First-principles data

BaSiF6(11-20) [R-3m] with a ThCu2P2(0001) [P-3m1] overlayer / r²SCAN+rVV10 / separation work: 0.35 J/m^2 / shortest interatomic distance across the interface: 2.30 angstrom / interface dipole potential step ΔV: 0.20 eV
PrBr3(11-20) [P63/m] with a GeO2(100) [P42/mnm] overlayer / r²SCAN+rVV10 / separation work: 0.17 J/m^2 / shortest interatomic distance across the interface: 3.29 angstrom / interface dipole potential step ΔV: 0.16 eV
MgF2(101) [P42/mnm] with an InGaO3(0001) [P63/mmc] overlayer / r²SCAN+rVV10 / separation work: 0.834 J/m^2 / shortest interatomic distance across the interface: 1.91 angstrom / interface dipole potential step ΔV: -0.420 eV
Rh(111) on a Ti-terminated Ti3SiC2(0001) substrate / r²SCAN+rVV10 (remark: this method failed its lab check) / ideal work of separation (W_sep): 6.04 J/m^2 / work of adhesion Wad (at most 2γ_metal): 5.34 J/m^2 / contact angle (CA): 0 degrees
P-421c Pd4S(100) on P-43m Cu3NbSe4(110) / r²SCAN+rVV10 (remark: this method failed a lab check: work of separation) / separation work: 1.63 J/m^2
CaSe(100) [Fm-3m] with a CdTe(100) [F-43m] overlayer / r²SCAN+rVV10 / separation work: 0.390 J/m^2 / shortest interatomic distance across the interface: 2.73 angstrom / interface dipole potential step ΔV: 0.973 eV
Li2AgSb(110) [F-43m] with a RbSmSe2(10-14) [R-3m] overlayer / r²SCAN+rVV10 / separation work: 0.59 J/m^2 / shortest interatomic distance across the interface: 2.47 angstrom / interface dipole potential step ΔV: -0.32 eV
HfSi(001) [Pnma] with a PtSi(011) [Pnma] overlayer / r²SCAN+rVV10 / separation work: 2.33 J/m^2 / shortest interatomic distance across the interface: 2.28 angstrom / work function of PtSi minus that of HfSi: 1.22 eV
NdCuS2(001) [P21/c] with a CaZnF4(112) [I41/a] overlayer / r²SCAN+rVV10 / separation work: 1.10 J/m^2 / shortest interatomic distance across the interface: 2.28 angstrom / interface dipole potential step ΔV: -0.391 eV
Pm-3m FeRh(110) on Fm-3m Au(110), fit 4 / r²SCAN+rVV10 / separation work: 2.96 J/m^2 / shortest interatomic distance across the interface: 2.53 angstrom / work function of FeRh minus that of Au: -0.0503 eV
MoB2(10-14) [R-3m] with a Pt(111) [Fm-3m] overlayer / r²SCAN+rVV10 / separation work: 4.12 J/m^2 / shortest interatomic distance across the interface: 2.07 angstrom / work function of Pt minus that of MoB2: 1.02 eV
NbC(100) [Fm-3m] with a TaO2(110) [P42/mnm] overlayer / r²SCAN+rVV10 / separation work: 1.21 J/m^2 / shortest interatomic distance across the interface: 2.10 angstrom / work function of TaO2 minus that of NbC: 0.14 eV
TaB2(10-11) [P6/mmm] with a RuAl(110) [Pm-3m] overlayer / r²SCAN+rVV10 / separation work: 4.21 J/m^2 / shortest interatomic distance across the interface: 2.12 angstrom / work function of RuAl minus that of TaB2: 0.282 eV
F-43m GaAs(110) on P-4m2 Ga2AsP(100) [zincblende (110)] / r²SCAN+rVV10 / separation work: 1.90 J/m^2 / shortest interatomic distance across the interface: 2.36 angstrom / interface dipole potential step ΔV: -0.0382 eV
Mo3Te4(10-11) [R-3] with an Al(100) [Fm-3m] overlayer / r²SCAN+rVV10 / separation work: 0.862 J/m^2 / shortest interatomic distance across the interface: 2.59 angstrom / work function of Al minus that of Mo3Te4: -0.772 eV
Al2O3(01-12) [R-3c] with a ZnAl2S4(100) [Fd-3m] overlayer / r²SCAN+rVV10 / separation work: 1.15 J/m^2 / shortest interatomic distance across the interface: 1.82 angstrom / interface dipole potential step ΔV: 1.79 eV
ZnO2H2(001) [P212121] with a TiAl3(101) [I4/mmm] overlayer / r²SCAN+rVV10 (remark: this method failed a lab check: work of separation) / separation work: 1.99 J/m^2
R-3m RbHoO2(0001) on Cmcm InBr(010), fit 2 / r²SCAN+rVV10 / separation work: 0.208 J/m^2 / shortest interatomic distance across the interface: 3.62 angstrom / interface dipole potential step ΔV: -1.76 eV
PtSn(10-10) [P63/mmc] with a PtSb(10-10) [P63/mmc] overlayer / r²SCAN+rVV10 / separation work: 2.17 J/m^2 / shortest interatomic distance across the interface: 2.73 angstrom / work function of PtSb minus that of PtSn: 0.0761 eV
RbAlF4(001) [P4/mbm] with an Ar(100) [Fm-3m] overlayer / r²SCAN+rVV10 / separation work: 0.0632 J/m^2 / shortest interatomic distance across the interface: 3.88 angstrom / interface dipole potential step ΔV: -0.0160 eV
SrCN2(01-12) [R-3m] with a MgTiO3(01-12) [R-3] overlayer / r²SCAN+rVV10 / separation work: 0.946 J/m^2 / shortest interatomic distance across the interface: 2.15 angstrom / interface dipole potential step ΔV: 1.03 eV
P-3m1 Ta2C(0001) on R-3m B6P(01-12) / r²SCAN+rVV10 (remark: this method failed a lab check: work of separation) / separation work: 5.03 J/m^2
MnF2(100) [P42/mnm] with a Mo3Ga(100) [Pm-3n] overlayer / r²SCAN+rVV10 (remark: this method failed a lab check: work of separation) / separation work: 1.37 J/m^2
MoTe2(0001) [P63/mmc] with a RbLaS2(0001) [R-3m] overlayer, lattice match 2 / r²SCAN+rVV10 / separation work: 0.212 J/m^2 / shortest interatomic distance across the interface: 3.64 angstrom / interface dipole potential step ΔV: -2.12 eV